Simulation summary

DFT-r2SCAN run on tetragonal CaCu₂Al₉ in No. 141 finished: interband ε2 at 3 eV = 14, interband ε2 at 5 eV = 4.4
DFT-r2SCAN run on triclinic CaBiO(PO₄) in No. 2 finished: effective electron mass at 26° to the [11̄0] direction = 0.97 m0, me* along [110] = 2.1 m0, effective electron mass at 20° to the [011] direction = 3.5 m0
DFT-r2SCAN run on cubic ordered Ta₀.₅Nb₀.₅C in No. 227 finished: bulk modulus K = 326 GPa
DFT-PBEsol run on orthorhombic LaAgInGa₂ in No. 44 finished: cell volume per atom = 22 Å³ per atom
DFT-r2SCAN run on rhombohedral CdAlSbSe in No. 160 finished: powder SHG coefficient = 51.1 pm/V, maximum SHG coefficient d for parallel pump and harmonic polarizations = 75.6 pm/V, Miller coefficient = 0.140 pm/V
rev-vdW-DF2 run on Li2PtS2 in Cmc21 finished: E_form = -0.9 eV per atom
r²SCAN+SOC run on Sr2Au4ZnAl3 in P-4m2, Ag substituting for Au (site 2 of 3), 5% Ag finished: density of states N(E) averaged over approximately EF ± 0.4 eV = 0.460 states/eV per atom
DFT-HSE06 run on orthorhombic MgCr₂V₂Se₈ in No. 44 finished: calculated Eg = 0.3 eV